Formula & Space group & Case & Method & Result \\
\hline
Ta$_{2}$Sr$_{4}$O$_{9}$ & P$\bar{3}$c1 & - & DFT (r2SCAN) & vibrational entropy at 50 K 34 J/(mol K); vibrational entropy at 100 K 105 J/(mol K); vibrational entropy at 200 K 243 J/(mol K); vibrational entropy at 298 K 352 J/(mol K); vibrational entropy at 600 K 584 J/(mol K); vibrational entropy at 1000 K 768 J/(mol K) \\
Ni$_{20}$Mg$_{3}$P$_{6}$ & Fm$\bar{3}$m & - & DFT (r2SCAN) & constant-pressure heat capacity at 300 K 661 J/(mol K); specific heat (300 K) 0.462 J g⁻¹ K⁻¹; electronic specific heat C$_{el}$ 6 J/(mol K) \\
CrAl & Fd-3m & -1.5% biaxial strain in the (110) plane & PBEsol+DMFT & electronic specific-heat coefficient γ 0.946 mJ/(mol K²) \\
La3AgIn12 & P4/mmm & - & DFT (r2SCAN) & energy above the ground-state hull 36 meV/atom; E$_{coh}$ per atom 3.14 eV atom⁻¹; electronic density of states at the Fermi level N(E$_{F}$) 0.34 per eV per atom; unenhanced Sommerfeld coefficient γ 13.0 mJ/(mol K²); theoretical density 7.56 g/cm^3 \\
CoMn$_{5}$ & Cmmm & - & DFT (r2SCAN) & energy above the ground-state hull 52 meV/atom; E$_{coh}$ per atom 3.54 eV atom⁻¹; electronic density of states at the Fermi level N(E$_{F}$) 0.66 per eV per atom; unenhanced Sommerfeld coefficient γ 9.36 mJ/(mol K²); theoretical density 6.80 g/cm^3 \\
NiFeYbGe$_{2}$ & I$\bar{4}$m2 & - & DFT (r2SCAN) & energy above the ground-state hull 41 meV/atom; E$_{coh}$ per atom 4.30 eV atom⁻¹; electronic density of states at the Fermi level N(E$_{F}$) 0.92 per eV per atom; unenhanced Sommerfeld coefficient γ 10.85 mJ/(mol K²); theoretical density 8.81 g/cm^3; ΔH$_{f}$ (incl. SOC) -0.494 eV atom⁻¹ \\
Al$_{2}$IrCr & Fm$\bar{3}$m & - & DFT (r2SCAN) & energy above the ground-state hull 0.0 meV/atom; E$_{coh}$ per atom 5.14 eV atom⁻¹; electronic density of states at the Fermi level N(E$_{F}$) 0.33 per eV per atom; unenhanced Sommerfeld coefficient γ 3.12 mJ/(mol K²); theoretical density 9.01 g/cm^3; ΔH$_{f}$ (incl. SOC) -0.681 eV atom⁻¹ \\
MoV2N & C2/m & - & PBEsol+DMFT & electronic specific-heat coefficient γ 8.960 mJ/(mol K²) \\
SrIn$_{2}$O$_{4}$ (strontium indate) & Fd$\bar{3}$m & - & DFT (r2SCAN) & isochoric heat capacity C$_{V}$ at T = 50 K 26.6 J/(mol K); isochoric heat capacity C$_{V}$ at T = 100 K 65.8 J/(mol K); isochoric heat capacity C$_{V}$ at T = 200 K 119.7 J/(mol K); isochoric heat capacity C$_{V}$ at T = 298 K 144.2 J/(mol K); isochoric heat capacity C$_{V}$ at T = 600 K 165.9 J/(mol K); isochoric heat capacity C$_{V}$ at T = 1000 K 171.5 J/(mol K) \\
BiTi & P2$_{1}$3 & - & PBEsol+DMFT & electronic specific-heat coefficient γ 4.282 mJ/(mol K²) \\
MnFe$_{2}$Sb$_{2}$P$_{6}$O$_{24}$ & R$\bar{3}$ & - & r²SCAN+U & vibrational entropy at 50 K 42 J/(mol K); vibrational entropy at 100 K 144 J/(mol K); vibrational entropy at 200 K 371 J/(mol K); vibrational entropy at 298 K 570 J/(mol K); vibrational entropy at 600 K 1036 J/(mol K); vibrational entropy at 1000 K 1438 J/(mol K) \\
Zn$_{2}$Pd$_{4}$Ba$_{3}$ & C2/m & - & DFT (r2SCAN) & energy above the ground-state hull 43 meV/atom; E$_{coh}$ per atom 3.38 eV atom⁻¹; electronic density of states at the Fermi level N(E$_{F}$) 0.45 per eV per atom; unenhanced Sommerfeld coefficient γ 9.63 mJ/(mol K²); theoretical density 6.90 g/cm^3 \\